Task: estimate the LDA result for MgGeO3 (Pbca).
Answer: cell volume (80 atoms) 873.6 Å³

Task: estimate the r²SCAN result for FePtB (#63).
Answer: cell volume 130.4 Å³ and number of atoms in the cell 12

Task: estimate the GGA-PBEsol result for SnGe$_2$SiS$_8$ (#81).
Answer: cell volume (12 atoms) 288.6 Å³

Q: What does PET-MAD-S 1.6 (machine-learned potential) give for tetragonal SrTiO$_3$?
A: The cell volume (Z = 4) is 238.2 Å³.

Task: estimate the r²SCAN+D3(BJ)-ATM result for HfTiN$_2$ (#59).
Answer: cell volume 84.16 Å³ and number of formula units Z 2

Q: What does r²SCAN give for MnCo$_2$Al$_3$ (#139) (remark: doubtful)?
A: The cell volume is 290.7 Å³, the number of atoms in the cell is 24 and the volume per atom is 12.11 Å³.

Q: What does r²SCAN give for FeTa$_3$N$_6$ (#54)?
A: The cell volume is 913.6 Å³ and the number of atoms in the cell is 80.

Q: What does PET-OMat-S (machine-learned potential) give for antifluorite Mg$_2$Pb?
A: The cell volume is 330.2 Å³, the number of formula units Z is 4 and the volume per atom is 27.51 Å³.

Q: What does MACE-MPA-0 (machine-learned potential) give for NaAs3O4Br2 (Amm2)?
A: The cell volume (Z = 2) is 329.6 Å³.

Q: What does PET-MAD-S 1.6 (machine-learned potential) give for ordered Sn$_{0.2}$Si$_{0.8}$C (#160)?
A: The cell volume (hexagonal axes) is 344.3 Å³ and the number of atoms in the cell is 30.

Q: What does r²SCAN+rVV10 give for Ca3Au2Bi2 (Immm)?
A: The cell volume (14 atoms) is 393.5 Å³ and the volume per atom is 28.11 Å³.

Q: What does GGA-PBE give for RbCuTaN$_2$ (#115)?
A: The cell volume (Z = 1) is 94.23 Å³.

Q: What does PET-MAD-S 1.6 (machine-learned potential) give for Ta2TiC3 (Immm)?
A: The cell volume (12 atoms) is 129.6 Å³.

Task: estimate the rev-vdW-DF2 result for alpha-Zn$_3$P$_2$.
Answer: cell volume 742.4 Å³ and number of formula units Z 8

Task: estimate the GGA-PBEsol result for La$_2$NiZn (#225).
Answer: cell volume 371.1 Å³ and number of formula units Z 4

Q: What does GGA-PBE give for NbPt$_3$ (#194)?
A: The cell volume (8 atoms) is 127.6 Å³.